Simulation summary

Formula & Symmetry & Method & Result \\
\hline
AuCu2GeSe4 & #121 & DFT (r2SCAN) & shear modulus 20.1 GPa; modulus of elasticity 55.0 GPa; Poisson's ratio ν 0.37; calculated density 6.63 g/cm3; B 69.9 GPa; universal anisotropy 1.1 \\
I2SiY2 & #164 & DFT (r2SCAN) & shear modulus 12 GPa; modulus of elasticity 29 GPa \\
InPdZr & #194 & DFT (r2SCAN) & shear modulus 45.4 GPa; modulus of elasticity 122 GPa; Poisson's ratio ν 0.34; calculated density 9.12 g/cm3; B 125 GPa; universal anisotropy 0.71 \\
MgIrAuIn & P4mm & DFT (r2SCAN) & shear modulus 37.3 GPa; modulus of elasticity 102 GPa; Poisson's ratio ν 0.36; calculated density 12.8 g/cm3; B 123 GPa; universal anisotropy 0.90 \\
In2Mg6Pt & #189 & DFT (r2SCAN) & shear modulus 24.2 GPa; modulus of elasticity 62.4 GPa; Poisson's ratio ν 0.29; calculated density 4.98 g/cm3; B 47.8 GPa; universal anisotropy 0.68 \\
InMn4Zr5 & #123 & DFT (r2SCAN) & shear modulus 48.4 GPa; modulus of elasticity 122 GPa; Poisson's ratio ν 0.26; calculated density 6.67 g/cm3; B 84.3 GPa; universal anisotropy 0.68 \\
Sr2BiGaSe5 & Cmc21 & r2SCAN+rVV10 & shear modulus 22.8 GPa; modulus of elasticity 58.5 GPa; Poisson's ratio ν 0.28; calculated density 5.75 g/cm3; B 44.5 GPa; universal anisotropy 0.87 \\
PdPtSe4 & #10 & r2SCAN+rVV10 & shear modulus 31.0 GPa; modulus of elasticity 78.7 GPa; Poisson's ratio ν 0.27; calculated density 8.41 g/cm3; B 41.9 GPa; universal anisotropy 3.6 \\